First-principles data

- CoNi (C2/m, #12): r2SCAN relative change in magnetic moment per unit volumetric strain, (dM/M)/(dV/V) 0.52, B 219 GPa
- Fe9Si2Zn (I4/mmm, #139): r2SCAN+SOC MAE density 0.99 MJ/m³, E_MAE 0.095 meV per magnetic atom, anisotropy field 1.4 T, magnetic hardness parameter κ 0.61, upper limit of the energy product 656 kJ/m³, spin magnetization 1.82 T